1. monoclinic Na2UMoO6 (P2_1/c, #14): r²SCAN+U field gradient Vzz (Na) -0.65 ×10²¹ V/m², field gradient's asymmetry (Na) 0.41, quadrupole coupling size (Na) 1.62 MHz, highest NQR line (Na) 0.833 MHz, field gradient Vzz (Mo) -6.52 ×10²¹ V/m², field gradient's asymmetry (Mo) 0.17
2. ThSi2-type yttrium disilicide (I4_1/amd, #141): MN12-SX density of states within about 0.2 eV of the Fermi level 0.321 states/eV per atom